Calculated properties

We ran r2SCAN on Al₂GaPdSc₄ (space group No. 166) and found that its E_above_hull is 84 meV/atom, its cohesive energy is 4.37 eV/atom, its electronic density of states at the Fermi level N(E_F) is 0.53 per eV per atom, its band-structure Sommerfeld coefficient γ_band is 10.08 mJ/(mol K²) and its crystal density is 4.50 g/cm^3.

When Al₂La₆CO (space group No. 225) is calculated with PBEsol, the mean coefficient of linear thermal expansion at T = 300 K is 7.481 ppm/°C, the mode-averaged Grüneisen parameter at T = 300 K is 0.983, the constant-pressure heat capacity at 300 K is 240.4 J/(mol K) and the entropy at 298.15 K is 391.2 J/(mol K).

When amorphous Si89H11 at 2.263 g/cm³ is calculated with r2SCAN+rVV10 (remark: a learned potential made the glass), the vibrational contribution to the entropy at 300 K is 2.29 k_B per atom and the zero-point vibrational energy (ZPVE) is 75.2 meV/atom.

We ran PBEsol+DMFT on Al₅Cu₂CoRu (space group No. 44) and found that its electronic specific-heat coefficient γ is 20.664 mJ/(mol K²).